DFT results

crystal	symmetry	functional	remark	result
RhSn2	I4/mcm	BEEF-vdW	-	volume of the conventional unit cell 247.5 Å³; number of atoms in the cell 12
IrPd$_3$Si$_4$ (iridium palladium silicide)	Pm, No. 6	MACE-MPA-0 (machine-learned potential)	-	unit cell volume 117.8 Å³; number of atoms in the cell 8; volume per atom 14.73 Å³
Ti4CoSi	P4/mcc	DFT-PBE	-	unit cell volume 183.4 Å³; number of atoms in the cell 12; volume per atom 15.28 Å³
GaCuO2	Cmcm	DFT (r2SCAN)	-	unit cell volume (Z = 4) 175.5 Å³; volume per atom 10.97 Å³
Sc5GeS5	C2/m	DFT (r2SCAN)	-	cell volume V 436.8 Å³; number of atoms in the cell 22
HfZrN$_2$ (hafnium zirconium nitride)	R$\bar{3}$m, No. 166	DFT (r2SCAN)	-	cell volume (hexagonal axes) 141.6 Å³; number of formula units Z 3
Sr-Cu-Al compound Sr$_2$Cu$_7$Al$_{12}$	P$\bar{3}$, No. 147	DFT (r2SCAN)	-	cell volume V (21 atoms) 352.0 Å³; volume per atom 16.76 Å³
β-GaS	P63/mmc	rVV10	-	unit cell volume 178.2 Å³; number of atoms in the cell 8
TiBN$_2$	Pca2$_1$, No. 29	DFT (r2SCAN)	-	conventional cell volume (Z = 20) 623.2 Å³
chalcopyrite zinc germanium arsenide	-	DFT (r2SCAN)	-	conventional cell volume 361.0 Å³; number of formula units Z 4
ZnAuGe$_2$ (zinc gold germanide)	Pmn2$_1$, No. 31	PET-OMAD-S (machine-learned potential)	doubtful: it relaxed to a cell whose proportions differ from the given one's by over 8%	unit cell volume (Z = 2) 142.7 Å³
GaN (gallium nitride)	-	PW91	-	cell volume 48.39 Å³; number of formula units Z 2
Nb2VAu9	P-3m1	PET-OMat-S (machine-learned potential)	-	cell volume (Z = 1) 216.1 Å³; volume per atom 18.01 Å³
rutile-type nickel fluoride	-	r2SCAN+U	-	cell volume (6 atoms) 66.78 Å³; volume per atom 11.13 Å³
BiSbO$_4$ (bismuth antimonate)	Cmmm, No. 65	MACE-MPA-0+D3(BJ) (machine-learned potential)	-	cell volume V (12 atoms) 173.7 Å³
marcasite-type FeSe2	Pnnm	PBE0	-	volume of the conventional unit cell (Z = 2) 99.30 Å³
LiZn$_3$BO$_5$	C222$_1$, No. 20	DFT (r2SCAN)	-	unit-cell volume 397.2 Å³; number of formula units Z 4
LuGa3Al2	P-3m1	MS2	-	unit-cell volume 106.3 Å³; number of formula units Z 1; volume per atom 17.71 Å³
V2W	P-3m1	DFT (r2SCAN)	-	cell volume (3 atoms) 42.45 Å³; volume per atom 14.15 Å³
AgRhSe$_2$ (silver rhodium selenide)	R$\bar{3}$m, No. 166	DFT-PBEsol	-	volume of the conventional unit cell (hexagonal axes) 224.5 Å³; number of formula units Z 3
Sc$_2$YN$_3$ (scandium yttrium nitride)	P$\bar{3}$m1, No. 164	DFT-PBEsol	-	volume of the conventional unit cell (Z = 1) 73.04 Å³; volume per atom 12.17 Å³
Ag$_2$Hg$_2$P$_2$Se$_5$S$_3$	P1, No. 1	DFT (r2SCAN)	-	unit cell volume 340.9 Å³; number of formula units Z 1
Mg2 Pb6 S1 Se6 Te1	I4mm	SevenNet-0 (machine-learned potential)	-	unit cell volume 910.2 Å³; number of atoms in the cell 32
Mg-Ta-Pd compound Mg$_2$TaPd$_9$	P4/mmm, No. 123	DFT-PBEsol	-	unit cell volume 179.2 Å³; number of formula units Z 1
Mn$_4$CoRhGe$_4$ (manganese cobalt rhodium germanide)	Pmm2, No. 25	DFT (r2SCAN)	-	cell volume 148.9 Å³; number of atoms in the cell 10; volume per atom 14.89 Å³
BaSiO3	R-3m	rigid-ion Morse (force field)	-	conventional cell volume (hexagonal axes) 554.3 Å³; number of atoms in the cell 45
CsSnI$_2$Br perovskite	P4/mmm, No. 123	r2SCAN+D3(BJ)	-	cell volume V (Z = 1) 223.7 Å³
BaLaFeTaO$_6$	Cm, No. 8	DFT-PBEsol	-	unit cell volume 259.3 Å³; number of atoms in the cell 20; volume per atom 12.96 Å³
Ir5Bi	P21/m	DFT (r2SCAN)	-	unit cell volume (60 atoms) 1126 Å³; volume per atom 18.76 Å³
CH$_6$N$_4$O$_4$	P2$_1$/c, No. 14	HSE06+D3	-	unit cell volume (60 atoms) 525.6 Å³
Hf3Zr3AlSn	R-3	DFT-PBEsol	-	unit cell volume (hexagonal axes) 997.2 Å³; number of atoms in the cell 48
WMo$_2$Ge$_6$ (tungsten molybdenum germanide)	Fmmm, No. 69	DFT-PBEsol	-	unit cell volume 535.2 Å³; number of formula units Z 4; volume per atom 14.87 Å³